Calculated properties

| formula | space group | theory | remark | result |
|---|---|---|---|---|
| Bi2W4Se5S3Br3Cl3 | P3 | r²SCAN | - | unit cell volume (Z = 1) 529.0 Å³ |
| Al₃MgO | Pm3̄m | HSE06 | - | volume of the conventional unit cell 80.47 Å³; number of atoms in the cell 5 |
| Al₅GaN₆ | P31m | r²SCAN | - | cell volume (Z = 1) 126.8 Å³ |
| Au₅Sr | P6/mmm | r²SCAN | - | volume of the unit cell (Z = 1) 127.8 Å³; volume per atom 21.29 Å³ |
| TaTiB₂ | P4/mmm | MACE-MPA-0 (machine-learned potential) | - | unit cell volume 47.37 Å³; number of atoms in the cell 4 |
| BiCe₂O₂ | I4/mmm | SevenNet-0 (machine-learned potential) | - | volume of the conventional unit cell (Z = 2) 212.7 Å³ |
| Au₂BaO₄ | I4₁/a | PET-OMAD-S+D3(BJ) (machine-learned potential) | - | unit cell volume 410.2 Å³; number of formula units Z 4 |
| Al₃GaAs₄ | P3̄m1 | SevenNet-l3i5 (machine-learned potential) | - | cell volume V 151.8 Å³; number of formula units Z 1 |
| IrRuO₄ | Cmmm | r²SCAN | - | unit cell volume 126.4 Å³; number of formula units Z 2; volume per atom 10.53 Å³ |
| SnPdV₆ | P3 | GGA-PBEsol | - | cell volume (24 atoms) 337.0 Å³ |
| Na₅H₄F | R3̄m | HSE06 | - | unit cell volume (hexagonal axes, Z = 3) 405.6 Å³ |
| Al₃CuNiRu | Amm2 | r²SCAN | - | volume of the unit cell (Z = 2) 151.7 Å³ |
| ordered SnS₀.₂₅Se₀.₇₅ | P4/mmm | PET-OMAD-S (machine-learned potential) | - | unit-cell volume (8 atoms) 205.3 Å³ |
| zinc-blende SiC | - | HSE06 | - | unit-cell volume 82.24 Å³; number of atoms in the cell 8 |
| AlBeMnCr | F4̄3m | r²SCAN | - | conventional cell volume (Z = 4) 191.7 Å³ |
| Ti₅Ga₂N₃ | R3̄m | r²SCAN | - | unit cell volume (hexagonal axes) 366.3 Å³; number of formula units Z 3; volume per atom 12.21 Å³ |
| GaLa₂SbTe₆ | Cm | vdW-DF3-opt2 | doubtful: this method may have relaxed the cell to another structure than the given one | unit-cell volume 713.1 Å³; number of formula units Z 2; volume per atom 35.66 Å³ |
| Mo₂Ta₃V₂C₇ | R3m | r²SCAN | - | unit cell volume (hexagonal axes) 434.4 Å³; number of atoms in the cell 42 |
| ScLuY₂O₆ | P6̄m2 | GGA-PBEsol | - | unit cell volume 138.9 Å³; number of atoms in the cell 10; volume per atom 13.89 Å³ |
| Ag₃PdSc₄ | P4/mmm | r²SCAN | - | cell volume (Z = 1) 155.1 Å³; volume per atom 19.38 Å³ |
| CdCa₉O₁₀ | C2/m | r²SCAN | - | volume of the conventional unit cell 547.6 Å³; number of formula units Z 2 |
| B2 AgMg | Pm3̄m | GGA-PBE | - | conventional cell volume 37.68 Å³; number of atoms in the cell 2 |
| NdIr2Ge2 | P4/nmm | r²SCAN | - | unit-cell volume 182.7 Å³; number of formula units Z 2 |
| InTlK₂Cl₈ | I4̄ | r2SCAN+rVV10 | - | unit-cell volume (24 atoms) 701.1 Å³; volume per atom 29.21 Å³ |
| AlSbO4 | P3121 | GGA-PBEsol | - | unit cell volume 276.1 Å³; number of atoms in the cell 18 |
| CoIr3In8 | P422 | MACE-MPA-0 (machine-learned potential) | - | cell volume V 243.8 Å³; number of atoms in the cell 12 |
| SnZn₂Mg₃ | P4/mmm | GGA-PBEsol | - | unit cell volume 116.1 Å³; number of formula units Z 1 |
| NbLiS₂ | P6̄m2 | GGA-PBE | - | unit cell volume 263.1 Å³; number of formula units Z 4 |
| AlGa₂RhSc₃Ge₂ | Amm2 | r²SCAN | - | unit cell volume 310.1 Å³; number of atoms in the cell 18 |
| Th2Os | I4/mcm | r²SCAN | - | volume of the unit cell 312.2 Å³; number of atoms in the cell 12; volume per atom 26.02 Å³ |
| alpha-GaN | - | GGA-PBEsol | - | volume of the conventional unit cell (Z = 2) 47.32 Å³ |
| Nb₂GaCrO₈ | C2/m | HSE06 | - | cell volume (24 atoms) 302.9 Å³ |